Simulation summary

Formula, Symmetry, Theory, Result
SrGeSb, Cmcm, r2SCAN, conventional cell volume (Z = 4) 351.8 Å³
Eu3Pd4As4, Pmmm, r2SCAN, unit cell volume 228.7 Å³; number of formula units Z 1
CHfMoTi, No. 186, PBEsol, cell volume V (8 atoms) 117.3 Å³
CaCo2Si2, No. 139, TM, cell volume V (10 atoms) 145.2 Å³
NbMoGa, I4mm, r2SCAN, unit-cell volume 97.38 Å³; number of atoms in the cell 6
Cs2NaVH6, P-3m1, r2SCAN, unit cell volume 202.5 Å³; number of atoms in the cell 10; volume per atom 20.25 Å³
La5Nb2O12, No. 12, r2SCAN+D3(BJ), volume of the conventional unit cell (Z = 2) 587.9 Å³; volume per atom 15.47 Å³
BeCd2O3, Imm2, MS1, cell volume V 151.3 Å³; number of atoms in the cell 12; volume per atom 12.61 Å³
AuIrLa2, No. 11, r2SCAN, volume of the conventional unit cell (8 atoms) 208.7 Å³
MgPbO2, P4/nmm, PBEsol, unit cell volume (8 atoms) 144.1 Å³; volume per atom 18.02 Å³
Fe3O12PtSr4, No. 229, PBE, volume of the conventional unit cell (40 atoms) 473.6 Å³
Ge4S2SeTe, No. 6, rev-vdW-DF2, cell volume (8 atoms) 189.4 Å³
Al3Au2Sr, No. 191, PET-OMAD-S (machine-learned potential), unit cell volume 116.7 Å³; number of atoms in the cell 6; volume per atom 19.45 Å³
PbSSeZn, No. 160, PET-OMat-S (machine-learned potential), unit cell volume (hexagonal axes) 319.8 Å³; number of formula units Z 3
N4Nb3Ta, No. 5, AM05, unit cell volume 170.7 Å³; number of formula units Z 2
Gd2Hf2O7, No. 227, r2SCAN, volume of the conventional unit cell 1170 Å³; number of formula units Z 8